According to r2SCAN+rVV10 shifted to the HSE06 gap, monoclinic TaOBr2Cl (space group C2/m) has a real part of the refractive index for E ∥ b at 589 nm of 2.20, a refractive index n at 42° from [100] (λ = 589 nm) of 2.22 and a n at 589 nm along the indicatrix axis 15° from the crystallographic c axis of 2.38.

At the r2SCAN+rVV10 shifted to the HSE06 gap level, triclinic C32H22F2N6NiS4 (space group P-1) shows a refractive index n at 13° from [100] (λ = 589 nm) of 1.76, a n(589 nm) at 49° from the b axis of 1.97 and a n at 589 nm along the indicatrix axis 36° from the crystallographic c axis of 2.21.

At the r2SCAN shifted to the HSE06 gap level, orthorhombic Li7H5O (space group Cmcm) shows a RI at 589 nm (along a) of 1.86, a real part of the refractive index for E ∥ b at 589 nm of 1.88 and a refractive index n_c at 589 nm of 1.87.

At the r2SCAN shifted to the HSE06 gap level, monoclinic bismuth magnesium oxide BiMgO3 (space group P2_1/c) shows a refractive index (589 nm, nearly ⊥ ab plane) of 2.35, a refractive index n at 8° from [100] (λ = 589 nm) of 2.53 and a real part of the refractive index for E ∥ b at 589 nm of 2.64.

At the r2SCAN+U shifted to the HSE06 gap level, trigonal strontium iron plutonium oxide SrFePuO6 (space group P-31c) shows an ordinary index n_o at 589 nm (E ⊥ c) of 2.48 and a refractive index n_c at 589 nm of 2.15.

At the r2SCAN shifted to the HSE06 gap level, Y6CrGe2S14 (space group P1) shows a refractive index n at 38° from [100] (λ = 589 nm) of 2.67, a n(589 nm) at 11° from the b axis of 2.71 and a refractive index n at 52° from [100] (λ = 589 nm) of 2.83.

At the r2SCAN+rVV10 shifted to the HSE06 gap level, monoclinic C15H17NO3 (space group P2_1) shows a refractive index (589 nm, nearly ⊥ ab plane) of 1.65, a real part of the refractive index for E ∥ b at 589 nm of 1.68 and a refractive index n at 9° from [100] (λ = 589 nm) of 1.77.

According to r2SCAN shifted to the HSE06 gap, MgGa2S4 (space group I-4) has an ordinary index n_o at 589 nm (E ⊥ c) of 2.30 and a refractive index n_c at 589 nm of 2.31.

At the r2SCAN+rVV10 shifted to the HSE06 gap level, monoclinic potassium gallium telluride KGaTe2 (space group C2/c) shows a RI (λ = 589 nm, ⊥ ab plane) of 2.59, a RI at 589 nm (along a) of 2.78 and a real part of the refractive index for E ∥ b at 589 nm of 2.78.

At the r2SCAN+rVV10 shifted to the HSE06 gap level, tetragonal MgZnPo2 (space group I-42d) shows an ordinary index n_o at 589 nm (E ⊥ c) of 3.16 and a refractive index n_c at 589 nm of 3.17.

At the r2SCAN+rVV10 shifted to the HSE06 gap level, Cs2KCd2Br7 (space group I4/mmm) shows an ordinary index n_o at 589 nm (E ⊥ c) of 1.88 and a refractive index n_c at 589 nm of 1.89.

According to r2SCAN+rVV10 shifted to the HSE06 gap, monoclinic thallium lead uranium selenide Tl2Pb2USe6 (space group C2/m) has a refractive index (589 nm, nearly ⊥ ab plane) of 3.23, a refractive index n at 7° from [100] (λ = 589 nm) of 3.47 and a real part of the refractive index for E ∥ b at 589 nm of 3.77.